Simulation summary

crystal; theory; remark; result
Fm-3m CaTe(100) on F-43m CdTe(110); r2SCAN+rVV10; -; "ideal work of separation (W_sep) 0.439 J m⁻²; shortest distance across the interface 3.00 Å; interfacial dipole energy -0.839 eV"
MgTe(11-20) with a Ga₄GeO₈(20-1) overlayer, coincidence cell 3; r2SCAN+rVV10; -; "ideal work of separation (W_sep) 0.713 J m⁻²; shortest distance across the interface 2.05 Å; interfacial dipole energy 0.229 eV"
Mg₂Si(110) with a V₂B₃(010) overlayer; r2SCAN+rVV10; this method failed a lab check: work of separation; ideal work of separation (W_sep) 2.64 J m⁻²
Pmn21 Cu2ZnSiS4(010) on R-3m GeSb2Te4(0001); r2SCAN+rVV10; -; "ideal work of separation (W_sep) 0.283 J m⁻²; shortest distance across the interface 3.50 Å; interfacial dipole energy 0.0414 eV"
P63/mmc Na3Sb(0001) on P42/mnm TiO2(101); r2SCAN+rVV10; -; "ideal work of separation (W_sep) 0.757 J m⁻²; shortest distance across the interface 2.28 Å; interfacial dipole energy -1.61 eV"
F-43m CdS(111)B on R3m InSe(0001), fit 2; r2SCAN+rVV10; -; "ideal work of separation (W_sep) 0.416 J m⁻²; shortest distance across the interface 2.62 Å; interfacial dipole energy 0.334 eV"
Si(100) with a MgI₂(01-11) overlayer, coincidence cell 3; r2SCAN+rVV10; -; "ideal work of separation (W_sep) 0.652 J m⁻²; shortest distance across the interface 2.61 Å; interfacial dipole energy -0.0468 eV"
Hf(0001) on InTaO4(010) (wolframite structure); r2SCAN+rVV10; this method failed its lab check; "separation work 3.29 J m⁻²; work of adhesion (capped at twice the metal surface energy) 3.29 J m⁻²; Young–Dupré contact angle 59 °"
rhombohedral CuAlO₂(01-12) with a Ni₃Si(110) overlayer; r2SCAN+rVV10; this method failed a lab check: work of separation; ideal work of separation (W_sep) 1.62 J m⁻²
Tb₂O₂Te(103) with an InGaP₂(100) [zincblende (110)] overlayer; r2SCAN+rVV10; -; "ideal work of separation (W_sep) 0.74 J m⁻²; shortest distance across the interface 2.27 Å; interfacial dipole energy 1.04 eV"
Al(111) with a NdB₆(111) overlayer; r2SCAN+rVV10; -; "ideal work of separation (W_sep) 1.41 J m⁻²; shortest distance across the interface 2.25 Å; contact potential difference -0.0218 eV"
Si(110) with an Ir₂Si(010) overlayer; r2SCAN+rVV10; this method failed a lab check: work of separation; ideal work of separation (W_sep) 4.26 J m⁻²
R-3m Sb(0001) on Fm-3m Ag(111); r2SCAN+rVV10; -; "ideal work of separation (W_sep) 1.03 J m⁻²; shortest distance across the interface 2.70 Å; contact potential difference -0.25 eV"
Rh(001) on a CaF₂(110) substrate; r2SCAN+rVV10; this method failed a lab check: a work of adhesion's change between two substrates; "separation work 0.71 J m⁻²; work of adhesion (capped at twice the metal surface energy) 0.71 J m⁻²; Young–Dupré contact angle 140 °"
Ar(100) with a Si(100) overlayer; r2SCAN+rVV10; -; "ideal work of separation (W_sep) 0.104 J m⁻²; shortest distance across the interface 3.66 Å; interfacial dipole energy 0.183 eV"
BeSe(110) with a SnSe(010) (Cmcm) overlayer; r2SCAN+rVV10; -; "ideal work of separation (W_sep) 0.25 J m⁻²; shortest distance across the interface 3.45 Å; interfacial dipole energy 0.04 eV"
SrZrN₂(10-14) with a Ho(10-11) overlayer; r2SCAN+rVV10; this method failed a lab check: work of separation; ideal work of separation (W_sep) 1.90 J m⁻²
CuInSe₂(101) with a RbLuSe₂(0001) overlayer; r2SCAN+rVV10; -; "ideal work of separation (W_sep) 0.38 J m⁻²; shortest distance across the interface 3.35 Å; interfacial dipole energy -3.61 eV"
P-3m1 HfSe2(0001) on P-1 Te3SeO8(001); r2SCAN+rVV10; -; "ideal work of separation (W_sep) 0.223 J m⁻²; shortest distance across the interface 3.18 Å; interfacial dipole energy 0.0942 eV"
Imma NiFe2O4(011) [spinel (111)] on P63/mmc WSe2(0001); r2SCAN+rVV10; -; "ideal work of separation (W_sep) 0.376 J m⁻²; shortest distance across the interface 3.11 Å; interfacial dipole energy 0.907 eV"
Pm-3m HoRh(100) on P21/c Ag2SiS3(001); r2SCAN+rVV10; this method failed a lab check: work of separation; ideal work of separation (W_sep) 2.08 J m⁻²
IrSi(010) with a V₂AlC(10-10) overlayer; r2SCAN+rVV10; -; "ideal work of separation (W_sep) 2.69 J m⁻²; shortest distance across the interface 2.43 Å; contact potential difference -0.596 eV"
AlInP₂(100) [zincblende (110)] with a K₃OI(100) overlayer; r2SCAN+rVV10; -; "ideal work of separation (W_sep) 1.12 J m⁻²; shortest distance across the interface 1.69 Å; interfacial dipole energy -2.23 eV"
Ta₂N(10-10) with a SrHg(110) overlayer; r2SCAN+rVV10; -; "ideal work of separation (W_sep) 2.15 J m⁻²; shortest distance across the interface 2.68 Å; contact potential difference -1.27 eV"